Calculated properties

- InNbOCl4 (C2): r2SCAN+rVV10 distance to the convex hull 66 meV atom⁻¹, cohesive energy of the solid 4.23 eV/atom, theoretical density 3.67 g/cm^3
- CaPd$_9$Sb$_2$ (P4/mmm, No. 123): r²SCAN Pd 4d orbital occupancy per atom 9.4, centre of gravity of the occupied Pd 4d states with respect to the Fermi energy -2.78 eV, Sb 5s orbital occupancy per atom 1.6, centre of gravity of the occupied Sb 5s states with respect to the Fermi energy -9.92 eV, Sb 5p orbital occupancy per atom 3.0, centre of gravity of the occupied Sb 5p states with respect to the Fermi energy -5.01 eV
- I4/mmm PbF4(001) on Pm-3m CsPbBr3(100): r2SCAN+rVV10 work of separation W$_{sep}$ 0.576 J m-2, shortest nearest-neighbour distance across the interface 3.13 Å
- Mg2PAs3 (Cmc21): GGA-PBEsol lowest optical-branch frequency at the BZ center (negative for an imaginary mode) 33.99 cm^-1
- YTaO$_4$(001) with a Bi$_2$O$_3$(010) overlayer: r2SCAN+rVV10 work of separation W$_{sep}$ 0.87 J m-2, shortest nearest-neighbour distance across the interface 2.04 Å, interface dipole Δ -1.56 eV
- Fm-3m Co2FeGa(111) on Fm-3m Na2O(111): r2SCAN+rVV10 with HSE06 band edges (remark: this method failed a lab check: a barrier's change between two metals on one substrate) Schottky barrier Φ$_n$ -0.03 eV, Schottky barrier Φ$_p$ 3.63 eV
- PdCuAl$_2$ (P4/mmm, No. 123): r²SCAN plasma frequency ω$_p$ 6.79 eV, √⟨v_F²⟩ 11.0 ×10⁵ m/s, electrical resistivity times electron MFP 11.9 ×10⁻¹⁶ Ω m², minimum plasma energy ħω_p 6.14 eV, max. plasma freq. 7.10 eV, product of bulk resistivity and mean free path (ρ$_{0λ}$) along the optimal axis 11.1 ×10⁻¹⁶ Ω m²
- thallium tetracyanoborate (TlBC$_4$N$_4$) (C2/c, No. 15), substitutional P on the C site (P$_{C}$), sublattice concentration 1/16: DFT-LDA (remark: doubtful: it includes the strain energy of another functional's geometry) ΔE$_{sub}$ 1.57 eV
- LaV(PO$_4$)$_2$ (C2, No. 5): HSE maximum absolute site-projected moment within V spheres 1.51 μB
- SrIr4In8 (I4/mmm): r²SCAN principal EFG component V$_{zz}$ at the Sr site 3.50 ×10²¹ V/m², electric field gradient asymmetry η at the strontium nucleus 0.00, magnitude of C$_Q$(Sr) 25.8 MHz, position of the highest-frequency peak in the strontium NQR spectrum 4.31 MHz
- Sn$_3$Sc$_2$Se$_6$ (P$\bar{3}$1m, No. 162): r²SCAN ΔH$_f$ -1.04 eV/atom
- 2H delafossite silver cobalt oxide, at a temperature of 300 K: r2SCAN+U frequency at which the normalised accumulated lattice thermal conductivity for 100 nm crystallites reaches 50% 181 cm^-1, frequency at which the normalised accumulated lattice thermal conductivity for 100 nm crystallites reaches 90% 345 cm^-1